Mg₃W₂Cl₁₂ in #162
functional: r2SCAN+rVV10
E_form: -1.63 eV/atom